At the PBE level, LaMg2Si2 (P4/mmm) shows a unit cell volume of 108.6 Å³ and a number of atoms in the cell of 5.
According to PET-OMat-S (machine-learned potential), P2S2Se (Immm) has a unit cell volume of 189.9 Å³ and a number of formula units Z of 2.
At the r2SCAN+rVV10 level, AsTe3 (R-3m) shows a unit cell volume (hexagonal axes, 12 atoms) of 341.0 Å³.
At the PET-OMAD-S (machine-learned potential) level, CdHgTe2 (P3m1) shows a unit cell volume of 137.7 Å³, a number of atoms in the cell of 4 and a volume per atom of 34.43 Å³.
According to TM, CuVF6 (R-3) has a unit cell volume (hexagonal axes, 24 atoms) of 274.3 Å³ and a volume per atom of 11.43 Å³.
At the PBEsol level, YAuTe2 (P-3m1) shows a unit cell volume of 107.2 Å³ and a number of atoms in the cell of 4.
According to PBEsol, Pb2CdSnSe4 (R-3m) has a unit cell volume (hexagonal axes) of 630.5 Å³ and a number of atoms in the cell of 24.
According to HSE06, Al2Ga2S5Se (C2) has a unit cell volume (20 atoms) of 362.4 Å³.
According to r²SCAN, Pd13Ge2 (P-1) has a unit cell volume of 224.1 Å³ and a number of formula units Z of 1.
According to PBE+U, Zn2Mo3O8 (P63mc) has a unit cell volume of 295.4 Å³, a number of atoms in the cell of 26 and a volume per atom of 11.36 Å³.
According to rSCAN, rock-salt InN (Fm-3m) has a unit cell volume of 100.3 Å³, a number of atoms in the cell of 8 and a volume per atom of 12.53 Å³.
At the optB86b-vdW level, In3BP3As (Amm2) shows a unit cell volume of 362.7 Å³, a number of atoms in the cell of 16 and a volume per atom of 22.67 Å³.
According to r2SCAN+rVV10, Tl2IBr (R-3m) has a unit cell volume (hexagonal axes) of 465.8 Å³ and a number of atoms in the cell of 12.
According to r²SCAN, SrCaNi4Ge2 (P-6m2) has a unit cell volume of 145.8 Å³ and a number of formula units Z of 1.
According to PBE, Li3Ga (Fm-3m) has a unit cell volume of 259.8 Å³ and a number of atoms in the cell of 16.
At the r²SCAN level, BaAg2CuV2O8 (P-1) shows a unit cell volume of 382.5 Å³ and a number of formula units Z of 2.
At the r²SCAN level, ZnZr4In5 (P4/mmm) shows a unit cell volume of 214.9 Å³ and a number of atoms in the cell of 10.
At the SevenNet-l3i5 (machine-learned potential) level, Hf3Nb4C3N4 (Cm) shows a unit cell volume of 325.2 Å³, a number of formula units Z of 2 and a volume per atom of 11.61 Å³.
According to r²SCAN, TiPtAu (P4/nmm) has a unit cell volume (6 atoms) of 97.14 Å³.
At the PBE level, CdHgSSe (R3m) shows a unit cell volume (hexagonal axes) of 339.9 Å³ and a number of formula units Z of 3.
According to mBEEF, RbHgBiF6 (P312) has a unit cell volume of 189.2 Å³ and a number of formula units Z of 1.
At the r²SCAN level, La3CeCu2O8 (Amm2) shows a unit cell volume (Z = 2) of 390.3 Å³.
According to r²SCAN, Sn4Pb (I4/m) has a unit cell volume (10 atoms) of 282.1 Å³ and a volume per atom of 28.21 Å³.
At the LDA level, Cs2Pd2PtSe4 (Fmmm) shows a unit cell volume (36 atoms) of 966.1 Å³ and a volume per atom of 26.84 Å³.
According to r²SCAN, Ga5Al15O26 (R-3m) has a unit cell volume (hexagonal axes) of 1501 Å³ and a number of formula units Z of 3.
According to LDA, NbTeSe (P63mc) has a unit cell volume (Z = 2) of 134.5 Å³.
According to r2SCAN+rVV10, RaP3 (C2/m) has a unit cell volume (16 atoms) of 416.6 Å³.
According to PBEsol, SnGeSeTe (P4/mmm) has a unit cell volume (4 atoms) of 106.3 Å³.
At the PBEsol level, Ga3AlN2P2 (Cm) shows a unit cell volume of 243.7 Å³ and a number of formula units Z of 2.
According to MACE-MPA-0 (machine-learned potential), Cr2FePtNi2 (P4mm) has a unit cell volume of 74.19 Å³ and a number of atoms in the cell of 6.
At the r²SCAN level, Pu4C2Cl5 (Immm) shows a unit cell volume (22 atoms) of 494.6 Å³ and a volume per atom of 22.48 Å³.
At the rigid-ion Morse (force field) level, NiAs-type BaO (P63/mmc) shows a unit cell volume (4 atoms) of 83.54 Å³ and a volume per atom of 20.89 Å³.